First-principles data

Within DFT (PBEsol), ZrSn2N4 in R3m is found to have a frequency of the lowest Γ-point optical mode (negative values denote imaginary frequencies) of 84.78 1/cm. V3MoRu2 in Cmmm was studied in r2SCAN meta-GGA, where its interband ε_2 at 0.5 eV equals 78, its interband ε_2 at 0.75 eV equals 47, its interband ε_2 at 1 eV equals 72, its interband ε_2 at 1.25 eV equals 72, its interband ε_2 at 1.5 eV equals 42 and its interband ε_2 at 2 eV equals 36.